Calculated properties

Formula  Symmetry  Theory  Atomic volume [Å3/atom]
B3Al5As3Bi5  R3m  DFT-r2SCAN  24.6